Task: estimate the r2SCAN+U result for Mn$_{4}$VO$_{10}$ (P4$_{2}$/mnm, no. 136).
Answer: largest altermagnetic band splitting 0.54 eV, mean altermagnetic band splitting 0.082 eV and E(lowest non-altermagnetic order) − E(lowest altermagnetic order) 5.1 meV per magnetic atom

Q: What does DFT (r2SCAN) give for CrMnRuSb (F-43m)?
A: The Cr 3d orbital occupancy per atom is 5.2, the normalized first moment of the occupied Cr 3d projected density of states about E$_{F}$ is -2.92 eV, the Mn 3d orbital occupancy per atom is 5.6, the normalized first moment of the occupied Mn 3d projected density of states about E$_{F}$ is -3.56 eV, the Ru 4d orbital occupancy per atom is 7.7 and the normalized first moment of the occupied Ru 4d projected density of states about E$_{F}$ is -2.99 eV.

Q: What does DFT (r2SCAN) give for ScHf5Zn6 (Immm)?
A: The plasma frequency ω$_{p}$ is 2.76 eV, the rms band velocity at the Fermi level is 3.12 ×10⁵ m/s, the product of resistivity and mean free path is 21.9 ×10⁻¹⁶ Ω m², the lowest free-carrier plasma energy is 2.46 eV, the max. plasma freq. is 3.00 eV and the resistivity–mean free path product along the best axis is 19.4 ×10⁻¹⁶ Ω m².

Q: What does DFT (r2SCAN) give for NbPd$_{2}$Pt (I4/mmm, no. 139)?
A: The volume per atom is 15 Å³ per atom.

Task: estimate the DFT (r2SCAN) result for spinel CdSc$_{2}$S$_{4}$.
Answer: high-frequency relative permittivity 6.47, ionic contribution to the dielectric constant 8.33, refractive index 2.54, refractive index anisotropy (Δn) 0.000, electronic zero-frequency reflectivity R(0) 0.190 and electronic polarizability 24.1 Å³ per formula unit

Task: estimate the DFT (r2SCAN) result for HfCo$_{4}$Ge$_{6}$ (I-42m, no. 121) (remark: metallic, and in good metals electrons carry most of the heat).
Answer: B/G 2.44, longitudinal sound velocity v$_{L}$ 5.20 km s⁻¹, speed of sound (transverse waves) 2.68 km s⁻¹, v$_{m}$ 3.00 km s⁻¹, Debye temperature T$_{D}$ 365 K and κ$_{L}$,min 0.98 W/(m·K)

Task: estimate the DFT (r2SCAN) result for orthorhombic perovskite gadolinium orthogallate.
Answer: avg. spin mag. moment per Gd (own + induced) 7 μ_B

Q: What does DFT (r2SCAN) give for NiPtO3 (R3c) (temperature: 300) (remark: without scattering by spins)?
A: The largest eigenvalue of κ$_{lat}$ (r2SCAN, phonon BTE, T = 300 K) is 44.70 W/(m·K), the average lattice thermal conductivity κ$_{L}$ at room temperature without isotope scattering (Boltzmann transport equation, r2SCAN) is 41.57 W/(m·K), the κ$_{L}$ along a at room temperature (BTE, r2SCAN) is 39.18 W/(m·K), the κ$_{L}$ along b at room temperature (r2SCAN, phonon BTE) is 39.18 W/(m·K) and the c-axis lattice thermal conductivity at room temperature from the Boltzmann transport equation with r2SCAN is 44.70 W/(m·K).

Q: What does r2SCAN shifted to the HSE06 gap give for Rb$_{3}$BaMg$_{2}$F$_{9}$ (P-3m1, no. 164)?
A: The static index of refraction (electronic only) is 1.45, the high-frequency relative permittivity is 2.10, the refractive index at a wavelength of 589 nm is 1.46, the optical anisotropy Δn in the long-wavelength limit is 0.010, the refractive-index anisotropy at 589 nm is 0.011 and the reciprocal dispersive power is 100.

Q: What does r2SCAN+rVV10 give for C$_{13}$H$_{8}$Br$_{2}$ClN$_{3}$O$_{2}$ (P-1, no. 2)?
A: The m*$_{h}$ (5° off [110]) is 4.5 m_e, the m*$_{h}$ (29° off [1−11]) is 6.1 m_e and the m*$_{h}$ (21° off [1−1−1]) is 7.4 m_e.

Task: estimate the DFT (r2SCAN) result for MgAl$_{4}$S$_{7}$ (Pmn2$_{1}$, no. 31).
Answer: main component V$_{zz}$ of the EFG tensor at Mg -0.58 ×10²¹ V/m², electric field gradient asymmetry η at the magnesium nucleus 0.56, absolute value of the nuclear quadrupole coupling constant of magnesium 2.79 MHz and highest pure quadrupole resonance frequency of magnesium 0.793 MHz

Q: What does DFT (r2SCAN) give for Ca$_{2}$O(SO$_{4}$) (C2/m, no. 12)?
A: The Bader partial charge averaged over Ca sites is 1.60 e, the Bader partial charge averaged over S sites is 4.07 e and the Bader partial charge averaged over O sites is -1.45 e.

Q: What does HSE12 give for Ge$_{7}$S$_{2}$Se$_{2}$Te$_{3}$ (R-3m, no. 166)?
A: The theoretical minimum vertical band gap is 0.610 eV.

Q: What does DFT (r2SCAN) give for Eu2PdH4 (Pnma)?
A: The hull distance is 26 meV/atom, the crystal binding energy relative to isolated atoms is 3.18 eV per atom and the density is 7.24 g/cm^3.

Task: estimate the DFT (r2SCAN) result for VRhTe (F-43m, no. 216).
Answer: Debye temperature (elastic) 243.0 K

Q: What does r2SCAN+rVV10 give for CrAt$_{3}$ (R-3, no. 148)?
A: The valence band effective density of states N$_{v}$ at room temperature is 5.3e+19 per cm³, the energy separation to the next valence band of the same spin is 0.00 eV and the separation of the valence-band edges of the two spin channels is 0.16 eV.

Q: What does HSE06 + SOC give for holes in Zn2Ti3O8 (P4332)?
A: The thermopower at room temperature for a doping level of 1e+18 cm⁻³ is 714 uV/K, the thermopower at room temperature for a doping level of 1e+19 cm⁻³ is 516 uV/K, the thermopower at room temperature for a doping level of 1e+20 cm⁻³ is 319 uV/K and the thermopower at room temperature for a doping level of 1e+21 cm⁻³ is 131 uV/K.

Q: What does r2SCAN+U give for Cu$_{2}$Mg(PO$_{4}$)$_{2}$ (P1, no. 1)?
A: The total magnetic moment per atom is 0.0 μB/atom.

Q: What does r2SCAN+rVV10 give for vacancy-ordered double perovskite cesium tin(IV) chloride?
A: The phonon contribution to the Helmholtz free energy (T = 50 K) is 25 meV/atom, the phonon contribution to the Helmholtz free energy (T = 100 K) is 18 meV/atom, the phonon contribution to the Helmholtz free energy (T = 200 K) is -8 meV/atom, the phonon contribution to the Helmholtz free energy (T = 298 K) is -45 meV/atom, the phonon contribution to the Helmholtz free energy (T = 600 K) is -201 meV/atom and the phonon contribution to the Helmholtz free energy (T = 1000 K) is -469 meV/atom.

Task: estimate the r2SCAN+rVV10 shifted to the HSE06 gap result for CuSe$_{2}$Br (P2$_{1}$/c, no. 14).
Answer: refractive index at 589 nm for light polarized nearly perpendicular to the ab plane 3.00, RI at 589 nm (along b) 3.46 and n (λ = 589 nm, E at 3° to a) 4.18

Q: What does DFT (r2SCAN) give for MgPdAl$_{3}$ (Pnma, no. 62)?
A: The hyperbolic bandwidth is 0.00 eV and the interband ε$_{2}$ averaged over 800–2500 nm is 60.

Q: What does hybrid DFT (HSE06) give for CdZn$_{3}$Se$_{2}$Te$_{2}$ (Pm, no. 6) (-3.6% (010) biaxial strain)?
A: The theoretical minimum vertical band gap is 1.482 eV, the strain energy E$_{s}$ is 21.58 meV/atom and the average in-plane normal stress (+ tensile, − compressive) is -3.520 GPa.

Task: estimate the DFT (r2SCAN) result for the F-Sr pair (F$_{\mathrm{i}}$–Sr$_{\mathrm{Hf}}$) in monoclinic hafnia (remark: Sr_Hf–F_i(0) can rearrange into a lower defect; the host may rearrange around Sr_Hf–F_i(0); Sr_Hf–F_i(-1) can rearrange into a lower defect; the host may rearrange around Sr_Hf–F_i(-1); Sr_Hf–F_i can rearrange into a lower defect).
Answer: acceptor ionization energy (0/−) 0.10 eV

Q: What does r2SCAN+rVV10 give for NaAlPo2 (I4/mcm)?
A: The formation energy is -0.6 eV per atom.